crystal  space group  case  functional  remark  result
monoclinic Cs2Sn2Se2S  C2/m, no. 12  -  HSE06 hybrid DFT  -  calculated bandgap energy 0.86 eV
amorphous Al0.56Ca0.44OxNy (N/(N+O) = 0.14)  -  -  r2SCAN+rVV10  a learned potential made the glass  material density 2.973 g/cc; elastic modulus 104.093 GPa; avg. CN of cations 4.876; average bond length 2.111 Å; E_form -2.976 eV atom⁻¹
monoclinic MnFeF5  C2/c, no. 15  -  r2SCAN+U  -  mh* (⊥ bc plane) 0.76 m_e; hole mass along the b-axis 3.8 m_e; effective mass of holes in the c direction 6.4 m_e
monoclinic YBiSe3  P21/m, no. 11  vanadium atom occupying an yttrium lattice site  r2SCAN+rVV10 with HSE06 band edges  -  number of unpaired electrons in the +1 charge state 1; number of unpaired electrons in the 0 charge state 2; number of unpaired electrons in the -1 charge state 3
CaPt2Au3  P6/mmm  -  r2SCAN meta-GGA  -  Pt 5d orbital occupancy per atom 9.3; Pt 5d-band center vs. EF (occupied states) -2.29 eV; Au 5d orbital occupancy per atom 9.7; Au 5d-band center vs. EF (occupied states) -4.44 eV
rhombohedral GdYO2  R-3m, no. 166  -  r2SCAN meta-GGA  -  Gd 5d partial density of states at the Fermi level per eV per Gd atom 0.65; Gd 4f partial density of states at the Fermi level per eV per Gd atom 0.043; Y 4d partial density of states at the Fermi level per eV per Y atom 0.065; O 2p partial density of states at the Fermi level per eV per O atom 0.011
cubic Fr2TlEuF6  Fm-3m, no. 225  -  r2SCAN meta-GGA  -  electron effective mass m* 15.00 m_e
monoclinic MnP4O11  P21/c, no. 14  -  HSE06 hybrid DFT  -  largest sphere-integrated Mn moment magnitude 4.29 μ_B
monoclinic Ag2PdF4 (010) surface  P21/c, no. 14  4.4 Å thin film  HSE06+BSE  -  binding energy of the first direct exciton 2.806 eV; photon energy of the first optically allowed exciton resonance 1.578 eV
tetragonal MgBeSn2As4  I-4, no. 82  -  r2SCAN with spin–orbit coupling  -  spin-orbit split-off energy 0.31 eV; VB spin splitting 1 meV; valence-band spin-splitting coefficient α 0.10 eV Å; magnitude of the conduction-band spin splitting 0.00 meV; linear spin-splitting coefficient of the conduction band 0.12 eV Å
monoclinic GeTe2  C2/c, no. 15  -  r2SCAN+rVV10  -  Fermi-level density of states 0.083 per eV per atom
monoclinic Na2Cr2TaSe6  C2/m, no. 12  -  r2SCAN meta-GGA  -  ⟨q_Bader⟩(Na) 0.86 e; ⟨q_Bader⟩(Cr) 1.26 e; ⟨q_Bader⟩(Ta) 1.87 e; ⟨q_Bader⟩(Se) -1.02 e
cubic MnCo2Pb  Fm-3m, no. 225  +1.5% strain along [001], no Poisson relaxation  DFT-LDA  -  magnetization M 1.27 Bohr magnetons per atom
monoclinic SnHgSe2  Cm, no. 8  -  r2SCAN-L  -  calculated bandgap energy 0.00 eV
monoclinic BiP2O7  P21/c, no. 14  -  r2SCAN meta-GGA  -  closest P–O contact distance 1.52 Å; closest Bi–O contact distance 2.21 Å
rhombohedral AcTi4S8  R-3m, no. 166  -  r2SCAN meta-GGA  -  Js 0.003 T; Fermi-level spin polarization 13 %
tetragonal K2HgSiS4  I-42m, no. 121  -  HSE06 hybrid DFT  -  electron effective mass m* 0.27 m_e
Hf3Zr2CN4  R3m  neutral N vacancy (site 2 of 4), 30-atom cell  DFT (PBEsol)  -  DOS near EF (about ±0.4 eV) 0.286 states/eV per atom
monoclinic SrNiIn  C2/m, no. 12  -  r2SCAN meta-GGA  -  Fermi-level density of states 0.53 per eV per atom
YOF  -  Li migration by the interstitial mechanism, rhombohedral, charge +1  HSE06 hybrid DFT  The lowest form's or the saddle's largest moves, in the smaller cell and then in HSE06, add up to over 0.8 Å, so HSE06's value is less sure; this method missed its lab check  hopping barrier within the (0 0 1) plane 1.92 eV
WRh3Ga2  P4/mmm  -  r2SCAN meta-GGA  -  mean atomic volume 13.8 Å³/atom
monoclinic CH3NH3AsO2·H2O  P21, no. 4  -  r2SCAN+rVV10  -  ratio of bulk modulus to shear modulus 2.41; longitudinal wave speed cL 4.19 km/s; transverse elastic wave velocity vt 2.16 km/s; average sound velocity 2.42 km/s; Debye temperature θD 345 K; amorphous limit of the lattice thermal conductivity 1.1 W/m-K
orthorhombic YWB4  Pbam, no. 55  aluminum atom occupying a boron lattice site, Wyckoff site 4h, x = 0.21, y = 0.81, z = 0.5, growth conditions giving the lowest defect formation energy  r2SCAN with HSE06 band edges  -  E_f(q = +2, EF = E_VBM) 3.06 eV; E_f(q = +1, EF = E_VBM) 2.56 eV; E_f(q = 0, EF = E_VBM) 2.30 eV
tetragonal PtFe2CoNi  P4mm, no. 99  -  HSE06 hybrid DFT  -  calculated bandgap energy 0.00 eV